First-principles data

[r2SCAN] Ti₂GeC MAX phase: average Bader charge of Ti = 1.54 e, average Bader charge of Ge = -1.03 e, average Bader charge of C = -2.04 e
[r2SCAN] ScWB4 (space group Immm): shear elastic modulus = 231 GPa, Young's modulus = 540 GPa
[r²SCAN+SOC] TaAgZn₂ (space group P4mm, tetragonal), lattice fixed to that of TaCuZn₂: theoretical bandgap = 0.0 eV
[r2SCAN] ordered In₀.₂Al₀.₈As₀.₈Sb₀.₂ (space group I4̄m2, tetragonal), 4 GPa: absorption edge at α = 10 μm⁻¹ = 2.797 eV, reflectance at 589 nm = 30.25 %, RI at 589 nm = 3.443, absorption index k at 589 nm = 0.058, RI at 193 nm = 1.382, absorption index k at 193 nm = 2.782